Computed values

compound & symmetry & theory & result \\
\hline
Ti2TaCu6 & P6/mmm & r2SCAN meta-GGA & unit-cell volume (9 atoms) 118.9 Å³ \\
tetragonal Mg$_2$ZrPt$_4$Ge & No. 123 & r²SCAN+SOC & unit cell volume (8 atoms) 129.6 Å³ \\
hexagonal WMoB$_8$ & No. 187 & r2SCAN meta-GGA & volume of the conventional unit cell 82.40 Å³; number of formula units Z 1; volume per atom 8.240 Å³ \\
tetragonal CaCo$_2$Sb$_2$ & No. 139 & r2SCAN meta-GGA & conventional cell volume 200.1 Å³; number of formula units Z 2 \\